Computed values

We ran r2SCAN+U on Fr2RbMoF6 [Fm-3m] and found that its unsigned on-site spin magnetic moment (Mo, w/ SOC) is 1.75 Bohr magnetons and its total spin magnetic moment with spin-orbit coupling is 3.00 μB per formula unit. We ran r2SCAN with HSE06 band edges on RhGe on GaN(10-10) (remark: this method failed its lab check) and found that its electron Schottky barrier is 0.77 eV and its hole Schottky barrier is 2.39 eV. We ran r2SCAN with HSE06 band edges on the point defect F_{Te} in Zn8TeSe7 [F-43m] and found that its (+1/-1) level relative to the valence band maximum is 1.76 eV and its (+1/-1) level's depth below the conduction band minimum is 0.37 eV. When Ca8Mg2Pd [C2/m] is calculated with DFT-r2SCAN, the Im ε_inter at ħω = 0.5 eV is 86, the Im ε_inter at ħω = 0.75 eV is 39, the Im ε_inter at ħω = 1 eV is 21, the Im ε_inter at ħω = 1.25 eV is 13, the Im ε_inter at ħω = 1.5 eV is 8.0 and the Im ε_inter at ħω = 2 eV is 4.9. We ran BEEF-vdW on CsRb3K2As2 [P3m1] and found that its DOS within ~0.2 eV of EF is 0.847 states/eV per atom. We ran r2SCAN-L on Y3TaS7 [Cmcm] and found that its calculated minimum direct energy gap is 1.038 eV. When MnRh5Se8 [F-43m] is calculated with DFT-r2SCAN, the formation enthalpy is -0.52 eV atom⁻¹. We ran r2SCAN + spin-orbit coupling on n-type carriers in r-BN and found that its Seebeck coefficient (1e+18 cm⁻³ doping, 600 K) is -649 μV K⁻¹, its Seebeck coefficient (1e+19 cm⁻³ doping, 600 K) is -451 μV K⁻¹, its Seebeck coefficient (1e+20 cm⁻³ doping, 600 K) is -258 μV K⁻¹ and its Seebeck coefficient (1e+21 cm⁻³ doping, 600 K) is -99 μV K⁻¹. When In(101)/CuAl2-structured Ta2Si(101) is calculated with r2SCAN+rVV10, the work of separation W_sep is 2.46 J/m², the Wad (capped at 2γ_metal) is 1.03 J/m², the contact angle is 0 ° and the film–substrate separation is 2.05 Å. When Fe2Ni8Ir [C2/m] is calculated with DFT-r2SCAN, the bulk elastic modulus is 221 GPa. We ran DFT-HSE06 on Li on Zn's site in Cd3ZnSe4 [P-43m] and found that its (+1/0) level relative to the valence band maximum is 0.01 eV, its (+1/0) level's depth below the conduction band minimum is 1.69 eV, its (0/-1) level relative to the valence band maximum is 0.11 eV and its (0/-1) level's depth below the conduction band minimum is 1.59 eV. We ran r2SCAN + spin-orbit coupling on Hf2Co2Ga [P4/mbm] and found that its orbital moment per Co atom (M ∥ c) is 0.061 Bohr magnetons and its orbital magnetic moment of cobalt with spins along the a axis is 0.067 Bohr magnetons.